DFT results

Calculations on MnGe4Se5 (Immm) with DFT-r2SCAN (remark: doubtful: the gap is so narrow that the bands may be inverted) yield a hole effective mass (harmonic mean over directions) of 0.063 m₀. Calculations on NaCaSb (F-43m) with DFT-PBEsol yield a hole effective mass (harmonic mean over directions) of 1.849 m₀. With r²SCAN+rVV10, we obtain for a sheet of BiTe2 (C2/m) (2 layers) a hole effective mass (harmonic mean over directions) of 0.188 m₀. Calculations on PoBiBr (P3m1) (+1% uniaxial strain along [11-20]) with r²SCAN+rVV10 yield a hole effective mass (harmonic mean over directions) of 0.855 m₀, a median of the energy distribution of optical transitions of 3.276 eV, an energy difference ΔE with respect to the unstrained lattice of 0.410 meV per atom and a longitudinal stress in uniaxial tension (+) or compression (−) of 0.381 GPa.